Calculated properties

Ti9Mg6N16 (space group R-3m) by DFT (r2SCAN) => magnetization M 0.00 μ_B/atom
RuSi(100) with an InGaSb2(100) [zincblende (110)] overlayer by r²SCAN+rVV10 => work of separation per unit area 1.72 J/m², d_min (film–substrate) 2.40 Å, interface dipole (ID) -0.40 eV
PdSr6Sb2 (space group P-62m) by r²SCAN+rVV10 => electronic density of states at the Fermi level N(EF) 0.40 per eV per atom
SrEr2O4 (space group Pnma), at 600 K by DFT (r2SCAN) => cutoff frequency for 50% of the phonon heat transport 60 1/cm, cutoff frequency for 90% of the phonon heat transport 151 1/cm
orthorhombic perovskite MgNaH3, hole transport by r²SCAN+SOC => peak relaxation-time-normalized power factor at 300 K with S at least 100 μV K⁻¹ in absolute value 5.7 ×10¹⁰ W/(m K² s)
Fr2RbZnF6 (space group Fm-3m) by DFT (r2SCAN) => mean Fr Bader volume 38.0 Å³, mean Rb Bader volume 23.1 Å³, mean Zn Bader volume 7.4 Å³, mean F Bader volume 15.3 Å³
wurtzite ZnSe (space group P63mc), Cu on Zn's site, in the growth that favours it most by r²SCAN with HSE06 band edges (remark: further charges may be stable) => defect formation energy with EF halfway between the VBM and CBM 0.13 eV
In2Se5 (space group I4/m), temperature: 600 K by r²SCAN+rVV10 => lattice thermal conductivity κL 1.2 W m⁻¹ K⁻¹, lattice thermal conductivity κl in the absence of isotopic disorder 1.2 W m⁻¹ K⁻¹, κph with boundary scattering for 100 nm grains 0.92 W m⁻¹ K⁻¹, phonon thermal diffusivity Dph 0.79 mm²/s, CV 1.52 MJ/(m³ K), anharmonic linewidth/frequency (heat-capacity-weighted, %) 6.8
β-Ga2O3 (space group C2/m), C on O's site next to Cl on O's site by hybrid DFT (HSE06) => (1+/1−) transition level above the valence band 3.22 eV, (1+/1−) transition level below the conduction band 0.96 eV
ZnTe (space group P4_2/mnm) by r²SCAN+rVV10 => EFG tensor eigenvalue Vzz for Zn 1.26 ×10²¹ V/m², Zn-site field-gradient asymmetry parameter 0.51, magnitude of CQ(Zn) 3.73 MHz, frequency of the uppermost Zn NQR line 1.07 MHz, EFG tensor eigenvalue Vzz for Te -6.17 ×10²¹ V/m², Te-site field-gradient asymmetry parameter 0.11
Mo3Ti5 (space group Pmm2) by DFT (r2SCAN) => volume 16.3 Å³/atom
Ni5Ge (space group Cmmm) by DFT (r2SCAN) (remark: doubtful: it includes the strain energy of another functional's geometry) => formation enthalpy -0.14 eV per atom
pyrochlore Sn2Tm2O7, (211) face by DFT (r2SCAN) (remark: may be polar) => surface energy 1.96 J/m²
Sn2Ni4SrBa (space group P-6m2) by DFT (r2SCAN) => minimum nickel–tin bond distance d_min 2.54 Å, minimum strontium–nickel bond distance d_min 2.95 Å, minimum barium–nickel bond distance d_min 3.11 Å
alpha-AlCaF5, titanium-on-aluminum substitution (TiAl) by r²SCAN with HSE06 band edges => zero-phonon transition energy for hole capture by the q = 0 defect 4.92 eV, structural relaxation energy after a defect of charge 0 captures a hole 1.69 eV, ⟨ħω⟩ (h⁺ capture, initial q = 0) 71 meV, lower bound on the Huang–Rhys factor S for hole capture in charge state 0 23.9, free-to-bound emission peak (radiative hole capture, initial q = 0) 3.23 eV
Ca2TiO4 (space group Pbam) by DFT (r2SCAN) => lowest q = 0 optical phonon frequency ν_opt (minus sign if imaginary) -225.2 1/cm, one-third of the trace of the high-frequency dielectric tensor 4.335, zero-frequency electronic refractive index (directional average) 2.082
In2SeS2 (space group Fddd) by DFT (r2SCAN) => magnetization M 0.00 μ_B/atom
SnInCo (space group Fddd) by DFT (r2SCAN) => stiffness matrix element C44 47.8 GPa, stiffness matrix element C55 59.8 GPa, stiffness matrix element C66 43.8 GPa
AgAuRhY (space group Pmmm) by hybrid DFT (HSE06) => lowest q = 0 optical phonon frequency ν_opt (minus sign if imaginary) 98.65 1/cm
ordered Hg0.2Zn0.8S (space group I-4), biaxially strained by +1.6% in the (001) plane, cell otherwise fixed by DFT (r2SCAN) => total energy per atom referenced to zero strain 5.119 meV/atom, average in-plane stress (tensile positive) 2.391 GPa
B1 SrO by revPBE+D3 => bulk modulus 87 GPa; vs experiment: bulk modulus = 91 GPa (halite, 298 K, isothermal)
Ni2(SeO3)(SeO4) (space group Cm) by r²SCAN+U+rVV10 => maximum sphere-projected spin moment 1.69 μ_B, mean spin-splitting energy over the uppermost 1 eV of the occupied bands 0.054 eV, average spin splitting within 1 eV above the conduction band minimum 0.057 eV, min E(other magnetic orders) − min E(altermagnetic orders) 0.0 meV per magnetic atom
Ruddlesden-Popper ZrBa2O4 (space group I4/mmm) by DFT (r2SCAN) => formation enthalpy -3.39 eV per atom
PdLa2Mg2 (space group I4/mmm) by hybrid DFT (HSE06) => computed bandgap 0.00 eV